r2SCAN+rVV10 with HSE06 band edges gives Bi$_{2}$SiO$_{5}$(100) contacted by NbSb$_{2}$(001) (remark: this method failed a lab check: a barrier's change between two metals on one substrate) a hole barrier height of 2.78 eV.
r2SCAN+rVV10 with HSE06 band edges gives 1L BiOBr on a Nb(100) electrode (remark: the sheet didn't stay whole; this method failed a lab check: a barrier's change between two contacts, against spectra) a hole barrier height of 3.874 eV.
r2SCAN with HSE06 band edges gives the a-Al$_{2}$O$_{3}$/largely disordered AlY interface, interfacial oxygen 7 nm⁻² (remark: a learned potential made the glass; doubtful) a hole barrier height of 5.209 eV.
r2SCAN with HSE06 band edges predicts that Sc3Ca on amorphous HfO2 (remark: a learned potential made the glass; doubtful) has a hole barrier height of 4.54 eV.
r2SCAN+rVV10 with HSE06 band edges predicts that 1L BiOBr on a RuAl(110) electrode (remark: this method failed a lab check: a barrier's change between two contacts, against spectra) has a hole barrier height of 3.523 eV.
r2SCAN with HSE06 band edges predicts that the a-ZrO$_{2}$/crystalline CuNi interface, interfacial oxygen 4.5 nm⁻² (remark: a learned potential made the glass; doubtful) has a hole barrier height of 2.348 eV.
r2SCAN with HSE06 band edges gives La3Pt on amorphous Al2O3 (remark: a learned potential made the glass; doubtful) a hole barrier height of 4.957 eV.
r2SCAN with HSE06 band edges gives Mn3Nb on amorphous HfO2 (remark: a learned potential made the glass; doubtful) a hole barrier height of 4.006 eV.
r2SCAN with HSE06 band edges predicts that the a-Al$_{2}$O$_{3}$/crystalline Os$_{3}$Ti interface, interfacial oxygen 4.5 nm⁻² (remark: a learned potential made the glass; doubtful) has a hole barrier height of 3.787 eV.
r2SCAN with HSE06 band edges gives the a-SiO$_{2}$/NbV interface (remark: a learned potential made the glass; doubtful) a hole barrier height of 5.33 eV.
r2SCAN with HSE06 band edges gives Pd3Al on amorphous Al2O3 (remark: a learned potential made the glass; doubtful) a hole barrier height of 3.659 eV.
r2SCAN with hybrid band edges gives the a-Mg$_{0.7}$Al$_{0.3}$O$_{1.15}$/4H-SiC heterojunction (remark: a learned potential made the glass) a hole tunneling barrier of 2.785 eV.
r2SCAN+rVV10 with HSE06 band edges predicts that Fm-3m Ag(111) on R3c BiAlO3(11-20) (remark: this method failed a lab check: a barrier's change between two metals on one substrate) has a hole barrier height of 2.79 eV.
r2SCAN with HSE06 band edges predicts that the a-Al$_{2}$O$_{3}$/Pt$_{3}$Al interface (remark: a learned potential made the glass; doubtful) has a hole barrier height of 3.37 eV.